crystal  symmetry  case  method  remark  result  experiment
Sr2SnTe3  Immm  -  r2SCAN+rVV10  -  elastic constant C44 13.5 GPa; elastic constant C55 45.1 GPa; elastic constant C66 13.5 GPa  -
Y6Cu2C  P21/c  -  r2SCAN  -  nearest-neighbour bond length d(Y–C) 2.45 Å; nearest-neighbour bond length d(Y–Cu) 2.83 Å  -
RbK2AlAs2  Ibam  -  r2SCAN+rVV10  -  occupied As 4s band center relative to the valence band maximum -9.69 eV; 4p orbital population per As atom (occupied states) 4.4; occupied As 4p band center relative to the valence band maximum -1.45 eV  -
BaLa2VO5  Immm  -  r2SCAN+U  -  electron effective mass for density of states calculations 1.2 m0; N_C (300 K) 3.4e+19 cm^-3; gap to the next-higher conduction band in the same spin channel 0.68 eV; hole eff. mass 13 m0; density-of-states mass m_d* for holes 12 m0; VB effective density of states at 300 K 1e+21 cm^-3  -
KNa2NpF6  R3  -  r2SCAN  -  electron effective mass m* 2.30 m0  -
Y2(CO3)3  I213  Y self-interstitial  r2SCAN with HSE06 band edges  further charges may be stable  (3+/+) transition level above the valence band 4.39 eV; (3+/+) transition level below the conduction band 3.34 eV; (+/0) donor level above the valence band 5.64 eV; (+/0) donor level below the conduction band 2.09 eV; (0/-) acceptor level above the valence band 5.74 eV; (0/-) acceptor level below the conduction band 1.99 eV  -
SrPt(PO4)2  C2/c  -  r2SCAN  -  optical dielectric constant 3.55; ε_0 − ε_∞ 4.13; optical index n 1.88; optical anisotropy Δn 0.147; normal-incidence reflectivity from ε_∞ 0.094; optical polarizability 16.9 Å³ per formula unit  -
CuGaSe2  P-4m2  -  PBEsol  -  single-crystal elastic constant C44 41.40 GPa; ν (Hill average) 0.316; speed of sound (longitudinal, polycrystalline) 4.415 km s⁻¹; transverse sound velocity v_t of the polycrystalline aggregate 2.288 km s⁻¹; Θ_D (elastic) 274.1 K  CuGaSe2 (chalcopyrite, I-42d): Debye temperature = 275 K
Pu2Rh3P  R-3m  -  r2SCAN  -  total DOS at the Fermi energy calculated with SOC 0.66 per eV per atom  -
ZrTi3Si4  Cm  +1% uniaxial deformation along [100]  r2SCAN  -  lowest q = 0 optical phonon frequency ν_opt (minus sign if imaginary) 164.2 cm^-1  -
Fe2Co2Al7(0 1 0) surface  C2/m  11.1 Å thick film  r2SCAN  -  average nearest-neighbor distance 2.390 Å; film thickness measured between the outermost atomic centers 10.22 Å; minimum interatomic distance 2.324 Å  -
amorphous germanium-arsenic-tellurium-selenium (21 at.% Ge, 28 at.% As, 29 at.% Te and 22 at.% Se)  -  -  r2SCAN+rVV10  a learned potential made the glass  density 4.92 g/cm3  -
LiInGeO4  Pnma  holes  HSE06 with spin–orbit coupling  -  thermopower S with 1e+18 carriers/cm³ at 600 K 771 μV K⁻¹; thermopower S with 1e+19 carriers/cm³ at 600 K 572 μV K⁻¹; thermopower S with 1e+20 carriers/cm³ at 600 K 375 μV K⁻¹; thermopower S with 1e+21 carriers/cm³ at 600 K 190 μV K⁻¹  -
InGaO2  R-3m  -  Meep, on r2SCAN  -  polarization extinction ratio (PER) of the wire grid at 248 nm 11.6 dB; wire grid polarizer transmission (248 nm) 43 %  -
SrCa5S6  C2/m  -  r2SCAN  -  average Bader volume of Sr 17.9 Å3; average Bader volume of Ca 13.5 Å3; average Bader volume of S 33.5 Å3  -
SrLa2AlN  P4/mmm  -  MACE-MPA-0 (machine-learned potential)  -  lowest q = 0 optical phonon frequency ν_opt (minus sign if imaginary) 43.11 cm^-1  -
AsSeBr  P3m1  -  RPA@r2SCAN  doubtful: it includes the strain energy of another functional's geometry  ΔE_f -0.31 eV atom⁻¹  -
MgIrPt2  Cmmm  -  r2SCAN  -  interband contribution to ε_2 at 0.5 eV 85; interband contribution to ε_2 at 0.75 eV 39; interband contribution to ε_2 at 1 eV 30; interband contribution to ε_2 at 1.25 eV 27; interband contribution to ε_2 at 1.5 eV 25; interband contribution to ε_2 at 2 eV 23  -
LaNiSb  F-43m  -  r2SCAN  -  magnetization M 0.00 μB per atom  -
IrGe  Pnma  shear strain of +1.8% between the [100] and [001] directions  LDA  -  mean density of states in a window of roughly ±0.2 eV centred on E_F 0.540 states/eV per atom  -
RbAlGeBr6  P312  -  MS0  doubtful  direction-averaged hole mass m_h (harmonic mean) 4.843 m0  -
CaAu6Zn  P4/mmm  -  r2SCAN  -  average net Bader charge per Ca atom 1.49 e; average net Bader charge per Au atom -0.36 e; average net Bader charge per Zn atom 0.66 e  -
Ba7Bi4O  C2/m  -  r2SCAN+rVV10  -  elastic constant C11 40.1 GPa; elastic constant C12 14.5 GPa; elastic constant C13 13.0 GPa; elastic constant C22 39.6 GPa; elastic constant C23 22.8 GPa; elastic constant C33 35.1 GPa  -
CoAlO4  Cmmm  -  r2SCAN  -  mean density of states in a window of roughly ±0.4 eV centred on E_F 0.309 states/eV per atom; spin polarisation in the vicinity of the Fermi level -91.86 %; Hill-averaged shear modulus G_H 117.3 GPa; VRH Young's modulus 301.0 GPa; largest atomic spin magnetic moment 0.897 Bohr magnetons; ν (Hill average) 0.283  -